Simulation summary

HfZrO4 in P21, O vacancy, site 2a at 0.43 0.14 0.37 by hybrid DFT (HSE06) (remark: further charges may be stable) => ZPL position for hole capture by a center of charge +1 3.66 eV, Franck–Condon shift for hole capture at charge +1 1.11 eV, average phonon energy ⟨ħω⟩ for hole trapping at a defect of charge +1 52 meV, Huang–Rhys factor (lower bound) for hole capture in the +1 charge state 21.4, classical hole capture barrier from the configuration coordinate diagram (initial charge +1) 1.46 eV, free-to-bound emission peak (radiative hole capture, initial q = +1) 2.55 eV